DFT (r2SCAN) predicts that the (001) surface of PtSn2 in P21/c (12.0 Å film) has a surface formation energy of 0.8 J/m^2.
r2SCAN+rVV10 gives H1 I1 Te1 Th1 in R3m an electron band mass of 1.20 m0.
r2SCAN+rVV10 predicts that BiNi2Te2 in P63/mmc has a bulk elastic modulus of 50 GPa.
r2SCAN+rVV10 predicts that C16H10AuN6NaS6 in P2_1/c has a C44 of 4.7 GPa, a C55 of 5.2 GPa, a C66 of 6.4 GPa, a C15 of -9.1 GPa, a C25 of -0.4 GPa and a C35 of -1.9 GPa.
r2SCAN+rVV10 gives Pu1 Rb4 Te8 Y3 in R-3m an E_f of -1.6 eV per atom.
hybrid DFT (HSE06) gives indium monosulfide (InS) in P-6m2 an optical dielectric constant of 6.03, a refr. index of 2.46, a double refraction of 0.160, a sub-bandgap reflectance of 0.177 and an electronic polarizability of 7.87 Å³ per formula unit.
DFT (r2SCAN) gives the (110) facet of Cd4 O3 Se1 in I-42m a surface formation energy of 0.7 J/m^2.
r2SCAN with HSE06 band edges gives substitutional niobium on the titanium site in O24 Ti7 Zr5 in Pc (2a (0.35, 0.08, 0.75)) a 300 K emission peak width (FWHM) for capture of a VBM hole by the 0 charge state of 0.54 eV.
DFT (r2SCAN) predicts that Zr3Rh2PdZn3 in P-62m has a ħω_p,a of 2.9 eV and an ωp (E ∥ c) of 4.3 eV.
DFT (r2SCAN) predicts that La2 Mn2 N1 Si2 in C2/m has a shear modulus of 60.7 GPa, a Young's modulus of 148 GPa, a Poisson coefficient of 0.21, a density ρ of 5.79 g/cm³, a bulk modulus of elasticity of 84.7 GPa and an A^U of 0.43.
MACE-MPA-0 (machine-learned potential) predicts that C1 N1 Ta1 Zr1 in P6_3mc has a cell volume per atom of 12 Å3/atom.
DFT (r2SCAN) gives B2 Nb1 Ni1 in Pnma an ω_max of 753 cm⁻¹, an average phonon frequency ⟨ω⟩ of 404 cm⁻¹, a Debye temperature θD from the average phonon frequency of 775 K, a widest gap in the phonon density of states of 105 cm⁻¹, an energy of zero-point lattice vibrations of 75.2 meV atom⁻¹ and a specific isochoric heat capacity cv at T = 298 K of 0.415 J g⁻¹ K⁻¹.